## lithium uranium cobalt boride LiUCo2B8 in Pmc21
r2SCAN results
cell volume: 215.3 Å³
number of formula units Z: 2
volume per atom: 8.970 Å³

## BiHfTaO6 in P312
r2SCAN results
cell volume: 123.6 Å³
number of atoms in the cell: 9

## A15 Cr3Ga in Pm-3n
BLYP results
cell volume (8 atoms): 100.4 Å³

## KCaBr3 (potassium calcium bromide) in Cmcm
PBEsol results
cell volume (Z = 4): 627.0 Å³
volume per atom: 31.35 Å³